First-principles data

With r2SCAN meta-GGA, we obtain for RhGa3 (P42/mnm) an average Bader charge of Rh of -0.99 e and an average Bader charge of Ga of 0.33 e.

With GGA-PBEsol, we obtain for MgPd<sub>2</sub>Zr (P6<sub>3</sub>/mmc) a ρ(300 K) of 24.2 μΩ-cm.

Calculations on Pb<sub>3</sub>Ba<sub>9</sub>N<sub>2</sub> (P-3m1) with r2SCAN meta-GGA yield a solar-weighted absorptance of an optically thick sample of 58 %, a visible light transmittance of a 10 nm film of 30 %, a spectral width of the hyperbolic regime of 0.00 eV and an average interband ε₂ between 800 and 2500 nm of 11.

With r2SCAN meta-GGA, we obtain for Co<sub>2</sub>HfThH<sub>6</sub> (R-3m) a formation enthalpy of -0.48 eV per atom.

Calculations on TiMnCa<sub>2</sub>O<sub>6</sub> (P2<sub>1</sub>/c) (T = 300 K) with r²SCAN+U yield a median phonon mean free path for heat conduction of 30 nm, a median group velocity v<sub>g</sub> of the heat carriers of 4.4 km s⁻¹ and a median phonon lifetime (heat-carrying modes) of 7.1 ps.

With r²SCAN+D3(BJ), we obtain for a sheet of CoC4N2H8O4 (C2/m) (1 layer) a cleavage energy of 0.48 J/m².

With HSE06 hybrid DFT, we obtain for the C<sub>Si</sub>–O<sub>i</sub> pair in β-Si<sub>3</sub>N<sub>4</sub> (remark: C_Si–O_i(-4) can rearrange into a lower defect; some electrons of C_Si–O_i(-4) may be the host's own; C_Si–O_i(-4) may not be converged; C_Si–O_i can rearrange into a lower defect; the host may rearrange around O_i(-2)) a binding energy E<sub>b</sub> (C<sub>Si</sub>[2-] + O<sub>i</sub>[2-] ⇌ (C<sub>Si</sub>-O<sub>i</sub>)[4-], positive = bound) of -0.91 eV.

With r²SCAN shifted to the HSE06 gap, we obtain for ZnCu<sub>2</sub>Sr<sub>2</sub>O<sub>2</sub>S<sub>2</sub> (I4/mmm) a calculated absorption edge offset above E<sub>g</sub> of 0.23 eV, an optical absorption edge at 10 μm⁻¹ (direct transitions only) of 3.82 eV, a direct contribution to the absorption coefficient at 589 nm of 0.00 per μm and a maximum theoretical PV efficiency for a 0.5-micrometer-thick absorber (direct absorption only) of 10.4 %.